compound & space group & functional & result \\
\hline
PaCuGeO & P4/nmm, #129 & r2SCAN & interband ε2 (0.5 eV) 20; interband ε2 (0.75 eV) 28; interband ε2 (1 eV) 46; interband ε2 (1.25 eV) 38; interband ε2 (1.5 eV) 37; interband ε2 (2 eV) 15 \\
EuCdPb & P6_3mc, #186 & r2SCAN & interband ε2 (3 eV) 15; interband ε2 (5 eV) 4.6 \\
Sr3CaRh & C222_1, #20 & r2SCAN+rVV10 & interband ε2 (3 eV) 4.6; interband ε2 (5 eV) 1.8 \\
LaIrAl5 & P4/mmm, #123 & r2SCAN & interband ε2 (0.5 eV) 28; interband ε2 (0.75 eV) 26; interband ε2 (1 eV) 32; interband ε2 (1.25 eV) 24; interband ε2 (1.5 eV) 21; interband ε2 (2 eV) 17 \\
Sr2Rh2Al3 & C2/m, #12 & r2SCAN & interband ε2 (3 eV) 9.3; interband ε2 (5 eV) 4.1 \\
ZrCoB4 & Pbam, #55 & r2SCAN & interband ε2 (3 eV) 13; interband ε2 (5 eV) 12 \\
TiPt5Zn2 & I4/mmm, #139 & r2SCAN & interband ε2 (3 eV) 25; interband ε2 (5 eV) 5.9 \\
In7Al & Fm-3m, #225 & r2SCAN & interband ε2 (0.5 eV) 72; interband ε2 (0.75 eV) 29; interband ε2 (1 eV) 23; interband ε2 (1.25 eV) 37; interband ε2 (1.5 eV) 44; interband ε2 (2 eV) 13 \\